{"compound": "AgTaO3", "space_group": "P4/mbm, No. 127", "system": "p-type carriers", "method": "HSE06+SOC", "Seebeck coefficient at 600 K (doping 1e+18 per cm³) [μV/K]": 758, "Seebeck coefficient at 600 K (doping 1e+19 per cm³) [μV/K]": 560, "Seebeck coefficient at 600 K (doping 1e+20 per cm³) [μV/K]": 369, "Seebeck coefficient at 600 K (doping 1e+21 per cm³) [μV/K]": 214}